Computed values

Crystal & Space group & Theory & Result \\
\hline
In$_{2}$S$_{5}$Zn$_{2}$ & R3m, no. 160 & vdW-DF2 & unit-cell volume (hexagonal axes, Z = 3) 665.0 Å³ \\
AlBC$_{2}$Na$_{2}$ & P$\bar{6}$m2, no. 187 & DFT-LDA & unit-cell volume 70.28 Å³; number of atoms in the cell 6 \\
Br$_{4}$Cu$_{2}$KLi & I222, no. 23 & HSEsol & unit-cell volume 431.6 Å³; number of formula units Z 2; volume per atom 26.97 Å³ \\
GeSiS4 & I-4 & PBE+D3 & unit-cell volume (12 atoms) 276.2 Å³ \\
Hg$_{3}$Se$_{5}$TeZn$_{3}$ & P3m1, no. 156 & SevenNet-l3i5 (machine-learned potential) & unit-cell volume (Z = 1) 337.8 Å³; volume per atom 28.15 Å³ \\
NiS$_{4}$Zr$_{2}$ & Cm, no. 8 & MACE-MPA-0+D3(BJ) (machine-learned potential) & unit-cell volume 261.6 Å³; number of atoms in the cell 14 \\
F$_{2}$OTe & Pca2$_{1}$, no. 29 & r2SCAN+D3(BJ) & unit-cell volume (Z = 4) 257.7 Å³ \\
BaH$_{5}$Na$_{2}$Rb & C2, no. 5 & r²SCAN & unit-cell volume 689.0 Å³; number of formula units Z 4 \\
In$_{2}$MgN$_{4}$Sn & Pmm2, no. 25 & GGA-PBEsol & unit-cell volume (Z = 1) 112.5 Å³ \\
InAlPSb & P2221 & GGA-PBEsol & unit-cell volume 215.4 Å³; number of formula units Z 2 \\
Al$_{3}$Fe$_{4}$Os$_{2}$Ta$_{3}$ & I4/mmm, no. 139 & r²SCAN & unit-cell volume (Z = 2) 321.8 Å³ \\
MgO$_{6}$SnZn$_{4}$ & Cm, no. 8 & SevenNet-l3i5 (machine-learned potential) & unit-cell volume (24 atoms) 320.5 Å³ \\
CNNb$_{2}$W$_{2}$ & P3m1, no. 156 & HSE & unit-cell volume 77.71 Å³; number of formula units Z 1 \\
B2 ruthenium monosilicide & - & GGA-PBE & unit-cell volume 25.32 Å³; number of atoms in the cell 2; volume per atom 12.66 Å³ \\
AgCuP$_{4}$ & Pc, no. 7 & r²SCAN & unit-cell volume 211.8 Å³; number of atoms in the cell 12; volume per atom 17.65 Å³ \\
Sc3Ti3FeBiSb & P-6 & PET-OMat-S (machine-learned potential) & unit-cell volume (9 atoms) 182.0 Å³ \\